Calculated properties

Lu3BC3 in Cmcm, #63
functional: r²SCAN
volume of the conventional unit cell (28 atoms): 387.0 Å³
volume per atom: 13.82 Å³

SnIBr in Pnma, #62
functional: rev-vdW-DF2
conventional cell volume: 407.0 Å³
number of formula units Z: 4
volume per atom: 33.92 Å³

InZnLaCa in Imm2, #44
functional: HSE12s
unit cell volume: 228.7 Å³
number of atoms in the cell: 8

Ga5InTe3Se3 in Cm, #8
functional: PET-OMat-S+D3(BJ) (machine-learned potential)
cell volume (Z = 2): 670.2 Å³